Crystal; Space group; System; Theory; Remark; Result
4H-SiC; P63mc; B on C's site next to Be on Si's site; DFT-HSE06; B_C–Be_Si can rearrange into a lower defect; "metastable (+/0) charge transition level above the VBM 0.46 eV; metastable donor ionization energy (+/0) 2.68 eV; metastable acceptor ionization energy (0/-) 0.35 eV; metastable (0/-) charge transition level below the CBM 2.79 eV"
cubic scandium oxide; Ia3̄, cubic; (N_O–F_O) defect complex; DFT-HSE06; the host may rearrange around F_O–N_O(+5); "metastable (5+/4+) charge transition level above the VBM 1.06 eV; metastable (5+/4+) charge transition level below the CBM 4.63 eV"
ordered Hf₀.₅Zr₀.₅O₂; Pc, monoclinic; (Hᵢ–Va_O) defect complex, chemically ordered alloy; DFT-r2SCAN; the atom fills the vacancy; "metastable (2+/+) charge transition level above the VBM 0.39 eV; metastable (+/0) charge transition level above the VBM 4.15 eV; metastable acceptor ionization energy (0/-) 4.04 eV"
wurtzite GaN; P63mc; C on N's site next to interstitial F; DFT-HSE06; C_N–F_i can rearrange into a lower defect; "metastable acceptor ionization energy (0/-) 2.52 eV; metastable (0/-) charge transition level below the CBM 0.67 eV; metastable (-/2-) charge transition level above the VBM 1.41 eV; metastable (-/2-) charge transition level below the CBM 1.79 eV"